Computed values

At the r2SCAN+rVV10 level, BeSb₂ (beryllium antimonide) (C2/c) shows a conventional cell volume (Z = 16) of 1241 Å³.
At the EAM (force field) level, intermetallic Ti₂TaNi₂Al₁₁ (P4mm) shows a unit-cell volume (Z = 1) of 256.5 Å³.
At the LDA level, 1T-SnSe2 (P-3m1) shows a cell volume of 73.39 Å³ and a number of formula units Z of 1.
According to rSCAN, Hf₂CSe MAX phase has a unit cell volume (8 atoms) of 126.5 Å³.
According to r2SCAN+U, Fe(SeO4)F (C2/c) has a unit cell volume (28 atoms) of 360.4 Å³.
According to SevenNet-l3i5+D3(BJ) (machine-learned potential), Na₂H₂OS (Pm) (remark: doubtful: it relaxed to a cell whose proportions differ from the given one's by over 8%) has a unit cell volume of 80.49 Å³ and a number of formula units Z of 1.
According to r²SCAN, NiCo2O4 (Imma) has a volume of the conventional unit cell of 264.6 Å³ and a number of formula units Z of 4.
According to PET-OMat-S (machine-learned potential), ordered Hf₀.₂₅Zr₀.₇₅C (Pm3̄m) has a volume of the conventional unit cell (8 atoms) of 103.4 Å³.
At the PET-OMat-S+D3(BJ) (machine-learned potential) level, KNa₂P (potassium sodium phosphide) (Fm3̄m) shows a cell volume of 354.3 Å³ and a number of formula units Z of 4.
According to LDA, Nb2Ru (P4/mmm) has a volume of the conventional unit cell (Z = 2) of 95.41 Å³.
According to r²SCAN, Mg3GaN3 (R3m) has a cell volume V (hexagonal axes) of 254.3 Å³ and a number of formula units Z of 3.
According to r²SCAN, Ca₃MgH₂ (calcium magnesium hydride) (Cmcm) has a cell volume of 580.3 Å³, a number of formula units Z of 4 and a volume per atom of 24.18 Å³.
At the PBE+D4 level, ZnGa₂S₄ (zinc gallium sulfide) (Aem2) shows a unit cell volume of 572.3 Å³ and a number of atoms in the cell of 28.
At the GGA-PBEsol level, KCuSiC (P4mm) shows a unit cell volume (4 atoms) of 109.5 Å³ and a volume per atom of 27.37 Å³.
According to PET-OMAD-S (machine-learned potential), intermetallic HfZr₃ (P6̄m2) has a unit cell volume of 89.08 Å³, a number of formula units Z of 1 and a volume per atom of 22.27 Å³.
At the r²SCAN level, intermetallic Sc₅Ru₃ (P6₃/mcm) shows a volume of the conventional unit cell of 301.1 Å³, a number of atoms in the cell of 16 and a volume per atom of 18.82 Å³.